DFT results

Within DFT-r2SCAN, Ca6NiZn3 [Immm] is found to have a volume of 27.5 Å³/atom. CuNbBr3Cl3 [R3] was studied in r2SCAN+D4, where its volume equals 27.5 Å³/atom.